First-principles data

Compound  Theory  Remark  Shift in threshold voltage [V]  Thickness increase [Å]  Formation energy per cation from the crystalline oxide [eV]
a-SiO2/largely crystalline HfO2 with a dipole layer of mixed oxide, 75% Pm plus 25% Ce  r2SCAN meta-GGA  a learned potential made the glass  -0.546  2.714  -0.114